We ran r²SCAN on Lu2Si2O7 (lutetium pyrosilicate) (space group P4_32_12, No. 96) and found that its bulk-to-shear modulus ratio is 2.08, its longitudinal sound velocity is 6.46 km/s, its S-wave velocity V_S is 3.50 km/s, its average sound velocity is 3.90 km/s, its Debye temperature θ_D is 512 K and its amorphous limit of the lattice thermal conductivity is 1.5 W/m·K. We ran r²SCAN on RhPdZn6 (space group P4/mmm) (remark: metallic, and in good metals electrons carry most of the heat) and found that its bulk-to-shear modulus ratio is 3.30, its longitudinal sound velocity is 4.64 km/s, its S-wave velocity V_S is 2.16 km/s, its average sound velocity is 2.43 km/s, its Debye temperature θ_D is 302 K and its amorphous limit of the lattice thermal conductivity is 0.87 W/m·K. We ran r2SCAN+rVV10 on KBa4Bi3O (space group I4/mcm, No. 140) and found that its bulk-to-shear modulus ratio is 1.50, its longitudinal sound velocity is 2.90 km/s, its S-wave velocity V_S is 1.72 km/s, its average sound velocity is 1.91 km/s, its Debye temperature θ_D is 170 K and its amorphous limit of the lattice thermal conductivity is 0.32 W/m·K. We ran r²SCAN on MnRuRhSn (space group F-43m, No. 216) (remark: metallic, and in good metals electrons carry most of the heat) and found that its bulk-to-shear modulus ratio is 2.14, its longitudinal sound velocity is 5.51 km/s, its S-wave velocity V_S is 2.96 km/s, its average sound velocity is 3.30 km/s, its Debye temperature θ_D is 397 K and its amorphous limit of the lattice thermal conductivity is 1.0 W/m·K. We ran r²SCAN on Sc6Ga2CO (space group Fm-3m, No. 225) (remark: metallic, and in good metals electrons carry most of the heat) and found that its bulk-to-shear modulus ratio is 1.26, its longitudinal sound velocity is 7.26 km/s, its S-wave velocity V_S is 4.50 km/s, its average sound velocity is 4.97 km/s, its Debye temperature θ_D is 575 K and its amorphous limit of the lattice thermal conductivity is 1.4 W/m·K. We ran r²SCAN on YInSn (space group Cmcm, No. 63) (remark: metallic, and in good metals electrons carry most of the heat) and found that its bulk-to-shear modulus ratio is 1.75, its longitudinal sound velocity is 3.95 km/s, its S-wave velocity V_S is 2.25 km/s, its average sound velocity is 2.50 km/s, its Debye temperature θ_D is 251 K and its amorphous limit of the lattice thermal conductivity is 0.54 W/m·K. We ran r²SCAN on Ba4ScRu3O12 (space group R-3m) and found that its bulk-to-shear modulus ratio is 2.61, its longitudinal sound velocity is 5.38 km/s, its S-wave velocity V_S is 2.71 km/s, its average sound velocity is 3.04 km/s, its Debye temperature θ_D is 376 K and its amorphous limit of the lattice thermal conductivity is 1.0 W/m·K. When SnSiO3 (space group R-3, No. 148) is calculated with r2SCAN+rVV10, the bulk-to-shear modulus ratio is 1.20, the longitudinal sound velocity is 4.86 km/s, the S-wave velocity V_S is 3.06 km/s, the average sound velocity is 3.36 km/s, the Debye temperature θ_D is 423 K and the amorphous limit of the lattice thermal conductivity is 1.1 W/m·K. When ErAuIn (space group P-62m, No. 189) is calculated with r²SCAN (remark: metallic, and in good metals electrons carry most of the heat), the bulk-to-shear modulus ratio is 2.30, the longitudinal sound velocity is 3.58 km/s, the S-wave velocity V_S is 1.88 km/s, the average sound velocity is 2.10 km/s, the Debye temperature θ_D is 223 K and the amorphous limit of the lattice thermal conductivity is 0.52 W/m·K. We ran r²SCAN on monoclinic lithium hexafluorozirconate (space group P2_1/c, No. 14) and found that its bulk-to-shear modulus ratio is 2.20, its longitudinal sound velocity is 5.28 km/s, its S-wave velocity V_S is 2.81 km/s, its average sound velocity is 3.14 km/s, its Debye temperature θ_D is 426 K and its amorphous limit of the lattice thermal conductivity is 1.3 W/m·K. We ran r²SCAN on LaY2Pt4 (space group Immm) (remark: metallic, and in good metals electrons carry most of the heat) and found that its bulk-to-shear modulus ratio is 4.35, its longitudinal sound velocity is 3.60 km/s, its S-wave velocity V_S is 1.51 km/s, its average sound velocity is 1.71 km/s, its Debye temperature θ_D is 180 K and its amorphous limit of the lattice thermal conductivity is 0.46 W/m·K. We ran r2SCAN+rVV10 on La8Bi3SbTe4 (space group R-3m, No. 166) (remark: metallic, and in good metals electrons carry most of the heat) and found that its bulk-to-shear modulus ratio is 1.86, its longitudinal sound velocity is 3.72 km/s, its S-wave velocity V_S is 2.08 km/s, its average sound velocity is 2.32 km/s, its Debye temperature θ_D is 211 K and its amorphous limit of the lattice thermal conductivity is 0.41 W/m·K. We ran r²SCAN on ErMn6Sn6 (space group P6/mmm, No. 191) (remark: metallic, and in good metals electrons carry most of the heat) and found that its bulk-to-shear modulus ratio is 1.30, its longitudinal sound velocity is 4.04 km/s, its S-wave velocity V_S is 2.49 km/s, its average sound velocity is 2.75 km/s, its Debye temperature θ_D is 305 K and its amorphous limit of the lattice thermal conductivity is 0.70 W/m·K. We ran r²SCAN on Y4ZnSi3 (space group Pmm2) (remark: metallic, and in good metals electrons carry most of the heat) and found that its bulk-to-shear modulus ratio is 1.40, its longitudinal sound velocity is 5.92 km/s, its S-wave velocity V_S is 3.58 km/s, its average sound velocity is 3.96 km/s, its Debye temperature θ_D is 418 K and its amorphous limit of the lattice thermal conductivity is 0.92 W/m·K. When SrIrCu (space group Imma, No. 74) is calculated with r²SCAN (remark: metallic, and in good metals electrons carry most of the heat), the bulk-to-shear modulus ratio is 2.58, the longitudinal sound velocity is 3.94 km/s, the S-wave velocity V_S is 1.99 km/s, the average sound velocity is 2.23 km/s, the Debye temperature θ_D is 250 K and the amorphous limit of the lattice thermal conductivity is 0.63 W/m·K. When Ba2Hg3Pd7O14 (space group C2/m, No. 12) is calculated with r²SCAN (remark: metallic, and in good metals electrons carry most of the heat), the bulk-to-shear modulus ratio is 2.89, the longitudinal sound velocity is 4.26 km/s, the S-wave velocity V_S is 2.07 km/s, the average sound velocity is 2.33 km/s, the Debye temperature θ_D is 287 K and the amorphous limit of the lattice thermal conductivity is 0.80 W/m·K. We ran r²SCAN on CaSnN2 (space group Pna2_1, No. 33) and found that its bulk-to-shear modulus ratio is 2.76, its longitudinal sound velocity is 5.68 km/s, its S-wave velocity V_S is 2.81 km/s, its average sound velocity is 3.15 km/s, its Debye temperature θ_D is 369 K and its amorphous limit of the lattice thermal conductivity is 0.97 W/m·K. When Ca6MgAl (space group I4/mmm, No. 139) is calculated with r²SCAN (remark: metallic, and in good metals electrons carry most of the heat), the bulk-to-shear modulus ratio is 1.55, the longitudinal sound velocity is 5.00 km/s, the S-wave velocity V_S is 2.94 km/s, the average sound velocity is 3.26 km/s, the Debye temperature θ_D is 295 K and the amorphous limit of the lattice thermal conductivity is 0.56 W/m·K. When CrTaS4 (space group P2/m, No. 10) is calculated with r2SCAN+rVV10, the bulk-to-shear modulus ratio is 1.68, the longitudinal sound velocity is 3.66 km/s, the S-wave velocity V_S is 2.11 km/s, the average sound velocity is 2.34 km/s, the Debye temperature θ_D is 258 K and the amorphous limit of the lattice thermal conductivity is 0.60 W/m·K. We ran r²SCAN on scheelite-type yttrium orthovanadate and found that its bulk-to-shear modulus ratio is 2.42, its longitudinal sound velocity is 7.10 km/s, its S-wave velocity V_S is 3.67 km/s, its average sound velocity is 4.11 km/s, its Debye temperature θ_D is 537 K and its amorphous limit of the lattice thermal conductivity is 1.5 W/m·K. When Au2BiSb2 (space group R-3m, No. 166) is calculated with r2SCAN+rVV10 (remark: metallic, and in good metals electrons carry most of the heat), the bulk-to-shear modulus ratio is 10.4, the longitudinal sound velocity is 2.86 km/s, the S-wave velocity V_S is 0.83 km/s, the average sound velocity is 0.95 km/s, the Debye temperature θ_D is 94 K and the amorphous limit of the lattice thermal conductivity is 0.28 W/m·K. We ran r²SCAN on Sc2Co2Al (space group Immm, No. 71) (remark: metallic, and in good metals electrons carry most of the heat) and found that its bulk-to-shear modulus ratio is 2.39, its longitudinal sound velocity is 5.98 km/s, its S-wave velocity V_S is 3.10 km/s, its average sound velocity is 3.47 km/s, its Debye temperature θ_D is 411 K and its amorphous limit of the lattice thermal conductivity is 1.1 W/m·K. When CaSc2MgAu4 (space group R-3m, No. 166) is calculated with r²SCAN (remark: metallic, and in good metals electrons carry most of the heat), the bulk-to-shear modulus ratio is 2.37, the longitudinal sound velocity is 3.41 km/s, the S-wave velocity V_S is 1.77 km/s, the average sound velocity is 1.99 km/s, the Debye temperature θ_D is 218 K and the amorphous limit of the lattice thermal conductivity is 0.53 W/m·K. When Sc2Os5B4 (space group Pbam, No. 55) is calculated with r²SCAN (remark: metallic, and in good metals electrons carry most of the heat), the bulk-to-shear modulus ratio is 1.83, the longitudinal sound velocity is 6.05 km/s, the S-wave velocity V_S is 3.40 km/s, the average sound velocity is 3.79 km/s, the Debye temperature θ_D is 495 K and the amorphous limit of the lattice thermal conductivity is 1.4 W/m·K. When PbS2O3 (space group Pbca) is calculated with r2SCAN+rVV10, the bulk-to-shear modulus ratio is 2.12, the longitudinal sound velocity is 3.59 km/s, the S-wave velocity V_S is 1.93 km/s, the average sound velocity is 2.16 km/s, the Debye temperature θ_D is 253 K and the amorphous limit of the lattice thermal conductivity is 0.64 W/m·K. We ran r2SCAN+rVV10 on Ag2AuGeTe4 (space group I-42m, No. 121) (remark: metallic, and in good metals electrons carry most of the heat) and found that its bulk-to-shear modulus ratio is 4.52, its longitudinal sound velocity is 3.17 km/s, its S-wave velocity V_S is 1.31 km/s, its average sound velocity is 1.48 km/s, its Debye temperature θ_D is 142 K and its amorphous limit of the lattice thermal conductivity is 0.33 W/m·K. When Gd4Ni13C4 (space group Cmmm, No. 65) is calculated with r²SCAN (remark: metallic, and in good metals electrons carry most of the heat), the bulk-to-shear modulus ratio is 2.54, the longitudinal sound velocity is 5.36 km/s, the S-wave velocity V_S is 2.73 km/s, the average sound velocity is 3.05 km/s, the Debye temperature θ_D is 388 K and the amorphous limit of the lattice thermal conductivity is 1.1 W/m·K. When Ca4Zn3In (space group I4/mmm, No. 139) is calculated with r²SCAN (remark: metallic, and in good metals electrons carry most of the heat), the bulk-to-shear modulus ratio is 1.59, the longitudinal sound velocity is 4.20 km/s, the S-wave velocity V_S is 2.46 km/s, the average sound velocity is 2.73 km/s, the Debye temperature θ_D is 276 K and the amorphous limit of the lattice thermal conductivity is 0.59 W/m·K. When SrAu2ZnAl (space group I-4m2) is calculated with r²SCAN (remark: metallic, and in good metals electrons carry most of the heat), the bulk-to-shear modulus ratio is 3.99, the longitudinal sound velocity is 3.35 km/s, the S-wave velocity V_S is 1.45 km/s, the average sound velocity is 1.64 km/s, the Debye temperature θ_D is 176 K and the amorphous limit of the lattice thermal conductivity is 0.45 W/m·K. When Tb2SnS5 (space group Pbam, No. 55) is calculated with r²SCAN, the bulk-to-shear modulus ratio is 1.76, the longitudinal sound velocity is 5.04 km/s, the S-wave velocity V_S is 2.86 km/s, the average sound velocity is 3.18 km/s, the Debye temperature θ_D is 344 K and the amorphous limit of the lattice thermal conductivity is 0.79 W/m·K. When antiperovskite Rb3OBr is calculated with r2SCAN+rVV10, the bulk-to-shear modulus ratio is 1.73, the longitudinal sound velocity is 3.19 km/s, the S-wave velocity V_S is 1.82 km/s, the average sound velocity is 2.03 km/s, the Debye temperature θ_D is 190 K and the amorphous limit of the lattice thermal conductivity is 0.38 W/m·K. We ran r²SCAN on LaAu6Si2 (space group P4/mmm, No. 123) (remark: metallic, and in good metals electrons carry most of the heat) and found that its bulk-to-shear modulus ratio is 5.18, its longitudinal sound velocity is 3.36 km/s, its S-wave velocity V_S is 1.32 km/s, its average sound velocity is 1.49 km/s, its Debye temperature θ_D is 167 K and its amorphous limit of the lattice thermal conductivity is 0.47 W/m·K.